[DFT-HSE06] Bi₃FeRh₄La₂ in P4̄m2 (remark: not the ground state): unit-cell volume (Z = 1) = 219.7 Å³
[rVV10] C2H16Ga9N in P21: unit cell volume = 790.6 Å³, number of atoms in the cell = 56
[r2SCAN+rVV10] TlAgHgTe2 in Cmc21: conventional cell volume = 627.8 Å³, number of atoms in the cell = 20
[PET-OMat-S+D3(BJ) (machine-learned potential)] AlAuSe₂ in R3̄m: cell volume (hexagonal axes, 12 atoms) = 270.4 Å³, volume per atom = 22.53 Å³